At the HSE06 with r2SCAN's spin-orbit shift level, monolayer MoₓW₁₋ₓSe₂ (x = 0.5) stacked on monolayer MgAl₂Se₄ shows a theoretical lower sheet's gap of 2.101 eV and a theoretical upper sheet's gap of 1.759 eV. At the HSE06 with r2SCAN's spin-orbit shift level, ZnPS3 on SnS2 shows a theoretical lower sheet's gap of 2.46 eV and a theoretical upper sheet's gap of 3.43 eV.